Computed values

## CoCu2 (space group Cmcm)
MACE-MPA-0 (machine-learned potential) results
volume of the unit cell (Z = 4): 139.8 Å³

## BaLa2Nb2O9 (space group I4/mmm, No. 139)
hybrid DFT (HSE06) results
volume of the unit cell: 395.7 Å³
number of formula units Z: 2